{"compound": "YIn3AlN5", "space_group": "Imm2", "method": "HSE06 hybrid DFT", "unit cell volume (20 atoms) [Å³]": 296.1}
{"compound": "ordered Ba0.75Sr0.25Ag", "space_group": "Pm, #6", "method": "r2SCAN meta-GGA", "unit-cell volume (8 atoms) [Å³]": 280.2}